Hf₂AgCuK₂Te₆ in No. 38 by HSE06 -> onset of strong absorption (10 per μm) 1.798 eV, reflectance at 589 nm 36.04 %, refractive index at 589 nm 3.748, extinction coefficient at 589 nm 0.946, refractive index at 193 nm 1.958, extinction coefficient at 193 nm 1.784